Q: What does HISS+SOC give for monoclinic NbWS$_{4}$ (P2/m)?
A: The mean density of states in a window of roughly ±0.4 eV centred on E$_{F}$ is 0.379 states/eV per atom.